Computed values

## Sr3BiN (Pm-3m, #221), Tb on the Sr site
r²SCAN+rVV10 with HSE06 band edges results
remark: 4f levels left out
transition level above valence band (+1/0): 0.92 eV
transition level below conduction band (+1/0): 0.01 eV

## dialuminum triselenide (Cc, #9), Se monovacancy, Wyck. 4a, frac. coords. 0.14 0.42 0.36
r²SCAN+rVV10 with HSE06 band edges results
transition level above valence band (0/-2): 2.69 eV

## xenotime-type holmium(III) arsenate, F on the O site
r²SCAN with HSE06 band edges results
remark: 4f levels left out
transition level above valence band (+1/-1): 3.60 eV
transition level below conduction band (+1/-1): 2.47 eV

## silicon(IV) selenide (I4/mcm, #140), Se monovacancy
r²SCAN+rVV10 with HSE06 band edges results
transition level above valence band (0/-1): 2.33 eV
transition level below conduction band (0/-1): 0.17 eV

## SbAsSe3 (Pnma, #62), F on the Se site, 4c site (0.17, 0.25, 0.97)
HSE06 hybrid DFT results
remark: further charges may be stable
transition level above valence band (+1/-1): 0.86 eV
transition level below conduction band (+1/-1): 0.07 eV

## double perovskite Cs2NaScF6, Na monovacancy
DD-RSH-CAM results
remark: further charges may be stable
transition level above valence band (+1/0): 3.11 eV
transition level below conduction band (+1/0): 10.16 eV
transition level above valence band (0/-1): 3.48 eV
transition level below conduction band (0/-1): 9.78 eV

## Cd2B2O5 (P-1), Si on B's site, site 2i at 0.33 0.33 0.66
DD-RSH-CAM results
transition level above valence band (+1/-1): 5.60 eV
transition level below conduction band (+1/-1): 0.67 eV

## monoclinic hafnium(IV) oxide (P21/c, #14), C on the O site next to Si on the Hf site
PBE0 results
transition level above valence band (+4/+3): 2.94 eV
transition level above valence band (+3/+2): 3.05 eV
transition level above valence band (+2/-2): 3.81 eV